Calculated properties

We ran phonons alone in r2SCAN, at 300 K on Sc3Rh4Cu (R-3m) and found that its electronic mean free path ℓ at room temperature from r²SCAN, with any spin–orbit coupling correction included is 15.6 nm and its electron-phonon resistivity ρ_e-ph at room temperature is 11.69 μΩ-cm.

We ran phonons alone in r2SCAN, at 300 K on Sc3Se2S2 (C2/m, monoclinic) and found that its electronic mean free path ℓ at room temperature from r²SCAN, with any spin–orbit coupling correction included is 8.8 nm and its resistivity due to phonon scattering at room temperature, calculated with the r2SCAN functional and any correction for spin-orbit interaction is 32.77 μΩ-cm.

We ran the Boltzmann equation for a metal (on r2SCAN's electron-phonon coupling, with PBEsol's spin-orbit correction) on Cu3Au-type LiAu3 and found that its electronic mean free path ℓ at room temperature from r²SCAN, with any spin–orbit coupling correction included is 18.9 nm, its resistivity due to phonon scattering at room temperature, calculated with the r2SCAN functional and any correction for spin-orbit interaction is 9.65 μΩ-cm, its Drude relaxation time at room temperature (r2SCAN, with any spin-orbit correction) is 14.6 fs, its ratio of worst-direction to best-direction resistivity in r2SCAN, after any SOC correction is 1.00 and its r2SCAN electron-phonon resistivity at room temperature in the lowest-resistivity direction, including any SOC correction is 9.65 μΩ-cm.

When Pd6ZnBi (P4/mmm, tetragonal) is calculated with the Boltzmann equation for a metal (on r2SCAN's electron-phonon coupling, with PBEsol's spin-orbit correction), the electronic mean free path ℓ at room temperature from r²SCAN, with any spin–orbit coupling correction included is 6.4 nm, the resistivity due to phonon scattering at room temperature, calculated with the r2SCAN functional and any correction for spin-orbit interaction is 35.01 μΩ-cm, the r2SCAN square-wire resistivity ρ (w = 8 nm, T = 300 K, any SOC correction included) is 45.3 μΩ-cm, the Drude scattering time τ at room temperature is 11.5 fs, the ratio of worst-direction to best-direction resistivity in r2SCAN, after any SOC correction is 1.10 and the r2SCAN electron-phonon resistivity at room temperature in the lowest-resistivity direction, including any SOC correction is 32.81 μΩ-cm.